DFT results

Task: estimate the r2SCAN result for LiScPb (F-43m).
Answer: computed least direct gap 1.17 eV and computed band gap with spin-orbit coupling 0.72 eV

Q: What does r2SCAN give for NdP5O14 (P21/c) (remark: 4f levels left out)?
A: The computed least direct gap is 6.34 eV.

Q: What does HSE06 give for wurtzite ZnSe (P63mc)?
A: The computed least direct gap is 2.46 eV and the computed band gap with spin-orbit coupling is 2.32 eV.
Experiment gives ZnSe (P63mc) a band gap of 2.83 eV (wurtzite, 300 K, direct) and a band gap of 2.8 eV (wurtzite, 0 K, direct).

Task: estimate the r2SCAN+U result for NaPbFeO4 (Pmc21).
Answer: computed least direct gap 1.17 eV and computed band gap with spin-orbit coupling 1.19 eV

Task: estimate the HSE06 result for ordered Na0.5Li0.5GaSi2O6 (C2).
Answer: computed least direct gap 6.62 eV and computed band gap with spin-orbit coupling 6.47 eV

Task: estimate the r2SCAN+rVV10 result for RbSbOSe (Cc).
Answer: computed least direct gap 2.22 eV and computed band gap with spin-orbit coupling 2.03 eV

Task: estimate the HSE06 result for RbPtAtO6 (P312).
Answer: computed least direct gap 2.32 eV, computed band gap with spin-orbit coupling 1.99 eV and computed least direct gap with spin-orbit coupling 2.04 eV

Q: What does r2SCAN+rVV10 give for MgGa2TeSe3 (P1)?
A: The computed least direct gap is 2.22 eV and the computed band gap with spin-orbit coupling is 2.10 eV.

Q: What does B3LYP give for Ag4V2O7 (Pbca) (geometry: r2SCAN) (remark: it relaxed far from the starting structure)?
A: The computed least direct gap is 3.11 eV.

Q: What does HSE06 give for NaPbYF6 (P42nm)?
A: The computed least direct gap is 6.59 eV, the computed band gap with spin-orbit coupling is 6.04 eV and the computed least direct gap with spin-orbit coupling is 6.04 eV.

Task: estimate the HSE06 result for BaCa4Co2N4 (P4/ncc).
Answer: computed least direct gap 1.74 eV

Q: What does HSE06 give for NaHg2O2I (P6222)?
A: The computed least direct gap is 2.70 eV and the computed band gap with spin-orbit coupling is 2.32 eV.

Task: estimate the r2SCAN+rVV10 result for K2CaCdSb2 (P-4m2).
Answer: computed least direct gap 1.13 eV and computed band gap with spin-orbit coupling 0.98 eV

Q: What does HSE06 give for Ca2ZnGaAsO3 (P4/nmm)?
A: The computed least direct gap is 1.32 eV and the computed band gap with spin-orbit coupling is 1.22 eV.

Task: estimate the r2SCANh result for alpha-Li3N.
Answer: computed least direct gap 2.29 eV

Task: estimate the HSE06 result for KDyGe2O6 (C2/c) (remark: 4f levels left out).
Answer: computed least direct gap 5.44 eV

Q: What does r2SCAN+rVV10 give for C12H19Ga (P-1)?
A: The computed least direct gap is 3.96 eV.

Task: estimate the HSE06 result for C16H16Ag2F6N2O6S4 (P-1).
Answer: computed least direct gap 3.92 eV and computed band gap with spin-orbit coupling 3.90 eV

Q: What does HSE06 give for CuAuGa2S4 (I-4)?
A: The computed least direct gap is 1.63 eV, the computed band gap with spin-orbit coupling is 1.59 eV and the computed least direct gap with spin-orbit coupling is 1.59 eV.

Q: What does r2SCAN+U give for Ba4Mn2PtO10 (Cmce)?
A: The computed least direct gap is 2.02 eV and the computed band gap with spin-orbit coupling is 1.88 eV.

Task: estimate the HSE06 result for Li4GeO4 (Cmcm).
Answer: computed least direct gap 6.19 eV and computed band gap with spin-orbit coupling 6.19 eV

Q: What does HSE06 give for Mg2ZnAs2 (P3m1)?
A: The computed least direct gap is 1.46 eV.

Task: estimate the HSE06 result for CaBO2(OH) (P21).
Answer: computed least direct gap 6.50 eV and computed band gap with spin-orbit coupling 6.40 eV

Task: estimate the HSE06 result for La3AgSiS7 (P63).
Answer: computed least direct gap 2.91 eV and computed band gap with spin-orbit coupling 2.75 eV